{"formula": "MnPt2Al", "sg": "P4/mmm", "xc": "LDA", "remark": "not the ground state; doubtful: it includes the strain energy of another functional's geometry", "ΔEf [eV atom⁻¹]": -0.6}
{"formula": "cubic NaWO3", "xc": "r2SCAN", "ΔEf [eV atom⁻¹]": -2.3}
{"formula": "Ba3Rh2Ga4", "sg": "C2/m", "xc": "r2SCAN", "ΔEf [eV atom⁻¹]": -0.5}
{"formula": "Mg2ZrSnO6", "sg": "R3", "xc": "r2SCAN", "ΔEf [eV atom⁻¹]": -2.8}